formula & symmetry & system & measured & method & remark & result \\
\hline
Li2RhGa & F-43m & - & - & DFT-PBE & - & bulk modulus 83 GPa \\
ScPd2Ga & Fm-3m & - & - & PET-OMAD-S (machine-learned potential) & - & bulk modulus 134 GPa \\
Ta3Cr2NiSi3 & Amm2 & - & - & DFT-PBE & - & calculated band gap 0.00 eV \\
Na3Be2(N3)N2 & Aea2 & - & - & DFT-r2SCAN & - & density 2.22 g/cm³; cohesive energy 3.92 eV/atom \\
Ba2PdGe2O7 & C2/c & - & - & DFT-r2SCAN & - & calculated least direct gap 2.23 eV \\
Ba2Pd2In & Fdd2 & (111) surface plane & - & DFT-r2SCAN & - & surface energy 0.59 J/m² \\
Sr–S pair defect (host: Ga18In18N36, thickness: 4 nm) & - & - & - & VASP (PBE+U) & - & level above the valence edge 0.6791 eV; internal quantum efficiency at 1000 A/cm² 16.4 % \\
NaI & Fm-3m & at 2 GPa & NaI (Fm-3m) at ambient pressure: bulk modulus 15 GPa (isothermal, static compression) & PET-OMAD-S (machine-learned potential) & - & bulk modulus 25 GPa \\
MgPb & Pmma & (001) surface plane, 21.4 Å slab & - & PET-MAD-S 1.6 (machine-learned potential) & doubtful & surface energy 0.37 J/m² \\
Cs4Pb3F10 & Pc & - & - & DFT-r2SCAN & - & density 5.66 g/cm³; energy above competing phases 3 meV/atom; cohesive energy 3.90 eV/atom \\
RbInGe2Te6 & P1 & - & - & r2SCAN+rVV10 & - & magnetic moment 0.00 μB per atom \\
CdMg2N2 & P-3m1 & - & - & DFT-PBEsol & - & electron effective mass 0.10 electron masses \\
HfSn3Se8 & Pm-3m & - & - & DFT-PBEsol & - & formation energy -0.28 eV per atom \\
Sr4La3Sb4Cl6 & R-3m & - & - & DFT-r2SCAN & - & density 4.46 g/cm³; energy above competing phases 47 meV/atom; cohesive energy 4.32 eV/atom; states at Fermi level 0.29 per eV per atom \\
δ-lithium aluminium oxide & - & - & - & DFT-r2SCAN & - & magnetic moment 0.00 μB per atom \\
Tl2SnS2 & Fddd & - & - & DFT-r2SCAN & - & volume 30.1 Å³ per atom \\